Within PBEsol, harmonic, Sc$_3$CdO (space group Pm$\bar{3}$m) (element: Cd) is found to have a ratio of the lowest phonon gap's upper edge to its lower (1 if there is no gap) by PBEsol of 1.18, a zero-point energy by PBEsol of 43.1 meV per atom, a vibrational entropy at 298 K by PBEsol of 134.5 J/(mol K), a mean frequency of Cd's vibrations by PBEsol of 113 cm⁻¹, a mean force constant of Cd by PBEsol of 90 N/m and a root-mean-square displacement of Cd along one axis at 0 K by PBEsol of 0.0375 Å. Measurements on CaSe (Fm-3m) find a heat capacity of 11.5 cal/(mol K) (298.15 K). rocksalt CaSe (space group Fm$\bar{3}$m) was studied in PBEsol, quasi-harmonic to first order, at constant pressure, with the electrons' part, if any, where its heat capacity at constant pressure at 300 K by PBEsol equals 48.6 J/(mol K). MgCdSe$_2$ (space group R$\bar{3}$m) was studied in PET-OMAD-S (machine-learned potential), where its lowest optical phonon at the zone centre (negative if imaginary) equals 72.78 cm⁻¹, its mean linear thermal expansion coefficient at 300 K equals 17.64 10⁻⁶/K, its thermal expansion coefficient across the c axis at 300 K equals 12.81 10⁻⁶/K, its thermal expansion coefficient along the c axis at 300 K equals 27.31 10⁻⁶/K, its mean Grüneisen parameter at 300 K equals 1.859 and its heat capacity at constant pressure at 300 K equals 99.16 J/(mol K). 2H-LiNbS$_2$ (space group P6$_3$/mmc) was studied in GGA-PBEsol, where its entropy at 298.15 K equals 83.92 J/(mol K). Within PET-OMat corrected by r²SCAN, by thermodynamic integration, Ba$_2$CaUO$_6$ (space group P2$_1$/c) is found to have a heat of fusion by a potential corrected by DFT of 287 kJ/mol, a change of volume on melting by a potential corrected by DFT of 19.0 % and a melting point of 2428 K. As measured, Li2CO3 (C2/c) has a standard entropy of 90.4 J/(mol K) (monoclinic, 298 K) and a heat capacity of 96.23 J/(mol K) (298.15 K). Within PBEsol, harmonic, monoclinic Li$_2$CO$_3$ is found to have a ratio of the lowest phonon gap's upper edge to its lower (1 if there is no gap) by PBEsol of 1.12, a zero-point energy by PBEsol of 103.0 meV per atom, a vibrational entropy at 298 K by PBEsol of 86.4 J/(mol K) and a harmonic heat capacity at 298 K by PBEsol of 93.0 J/(mol K). Within GGA-PBEsol, NbMo$_2$ (space group I4/mmm) is found to have an entropy at 298.15 K of 84.39 J/(mol K). Within a learned potential, harmonic, at constant volume, on a structure that the potential relaxed and DFT didn't, Cs2NaSbSe4 (space group I-42m) is found to have a harmonic heat capacity at 298 K by a learned potential of 192.8 J/(mol K).